According to GGA-PBEsol, HfS8Ti2V (P2/m, no. 10) has a cell volume V (12 atoms) of 219.8 Å³.
According to r²SCAN, AlBe4Ni (R-3m, no. 166) has a cell volume V (hexagonal axes, Z = 6) of 326.5 Å³.
At the r²SCAN level, InSrZn2 (Pmma, no. 51) shows a cell volume V of 185.1 Å³ and a number of atoms in the cell of 8.
According to r²SCAN, Fe5Ni4 (I4/mmm, no. 139) has a cell volume V (18 atoms) of 203.9 Å³.
At the GGA-PBEsol level, Ca2IrO6Zn (C2/m, no. 12) shows a cell volume V of 232.5 Å³ and a number of atoms in the cell of 20.
At the HSE level, GeSi7 (P-43m, no. 215) shows a cell volume V of 163.5 Å³ and a number of atoms in the cell of 8.
At the MS-B86bl level, GaGeRu6 (P-6m2, no. 187) shows a cell volume V (8 atoms) of 109.5 Å³.
According to BLYP, CaO6Pb2Ru (R-3, no. 148) has a cell volume V (hexagonal axes) of 441.1 Å³, a number of atoms in the cell of 30 and a volume per atom of 14.70 Å³.
At the PET-OMAD-S (machine-learned potential) level, Cd2HgSeTe2 (P3m1) shows a cell volume V (Z = 1) of 193.8 Å³.
At the r2SCAN+rVV10 level, Cl6CsPbY (P312, no. 149) shows a cell volume V of 329.5 Å³, a number of atoms in the cell of 9 and a volume per atom of 36.61 Å³.
At the GGA-PBEsol level, HgSe3Te3Zn5 (P3m1, no. 156) shows a cell volume V (Z = 1) of 313.0 Å³ and a volume per atom of 26.08 Å³.
At the SevenNet-0 (machine-learned potential) level, CuO2Tl (P6_3/mmc, no. 194) shows a cell volume V (Z = 2) of 127.3 Å³ and a volume per atom of 15.91 Å³.
At the rev-vdW-DF2 level, HfO2 (I4/m, no. 87) shows a cell volume V (24 atoms) of 339.7 Å³.
According to GGA-PBEsol, Ga4PdRh2Y (R-3m, no. 166) has a cell volume V (hexagonal axes) of 388.2 Å³ and a number of atoms in the cell of 24.
At the PET-MAD-S 1.6 (machine-learned potential) level, AlAuBaH6 (F-43m, no. 216) shows a cell volume V of 461.8 Å³ and a number of formula units Z of 4.
According to r2SCAN+rVV10, AsAuCa (P6_3/mmc, no. 194) has a cell volume V (6 atoms) of 131.9 Å³.
According to r²SCAN, O6SeY2 (I-42m, no. 121) has a cell volume V of 243.0 Å³ and a number of formula units Z of 2.
According to SevenNet-l3i5 (machine-learned potential), CuOScTe (Pmm2, no. 25) has a cell volume V (4 atoms) of 76.75 Å³ and a volume per atom of 19.19 Å³.
According to r²SCAN, AsRh2Sn (P-6m2, no. 187) has a cell volume V (4 atoms) of 70.32 Å³ and a volume per atom of 17.58 Å³.
According to PET-MAD (a learned potential that was trained on r2SCAN), at its own relaxed structure and not DFT's, orthorhombic PSi has a cell volume V of 1031 Å³, a number of formula units Z of 24 and a volume per atom of 21.48 Å³.
According to r2SCAN+rVV10, Bi2Nb3Te5 (I-43m, no. 217) has a cell volume V (40 atoms) of 987.6 Å³.
At the r2SCAN+rVV10 level, AsPZr2 (R-3m, no. 166) shows a cell volume V (hexagonal axes) of 231.1 Å³ and a number of formula units Z of 3.
At the PET-MAD-S 1.6+D3(BJ) (machine-learned potential) level, Nb2S10TaV (Pm, no. 6) shows a cell volume V of 374.6 Å³, a number of formula units Z of 1 and a volume per atom of 26.75 Å³.
At the r²SCAN level, EuF5Y (C2/c, no. 15) shows a cell volume V of 381.1 Å³ and a number of atoms in the cell of 28.
At the optB86b-vdW level, Ti3W5 (Im-3m, no. 229) shows a cell volume V of 251.8 Å³ and a number of formula units Z of 2.
At the r²SCAN level, Sr2Ni2AsP (P-6m2) shows a cell volume V (6 atoms) of 124.3 Å³.
At the MACE-MPA-0 (machine-learned potential) level, Cr2MoFe6Si3 (Immm) shows a cell volume V (24 atoms) of 267.8 Å³.
At the GGA-PBE level, Ba3PbS (R-3c, no. 167) shows a cell volume V (hexagonal axes) of 1287 Å³, a number of atoms in the cell of 30 and a volume per atom of 42.91 Å³.
According to vdW-DF3-opt2, CNb2Se2 (P-3m1, no. 164) has a cell volume V (Z = 1) of 85.76 Å³.
According to GGA-PBEsol, Al3Ni7 (C2/m, no. 12) has a cell volume V (Z = 2) of 221.4 Å³.
According to PET-OMat-S (machine-learned potential), Ni2O6ScTa (R3, no. 146) has a cell volume V (hexagonal axes, 30 atoms) of 334.5 Å³.
At the GGA-PBEsol level, AgFLaSb (P4/nmm, no. 129) shows a cell volume V of 164.1 Å³ and a number of atoms in the cell of 8.